DFT results

compound; space group; theory; magnetic moment [μB/formula unit]
Th3Pt3Bi4; No. 220; r2SCAN+rVV10; 0.00
Fe16Co32Si15; Im-3m; r²SCAN; 92.00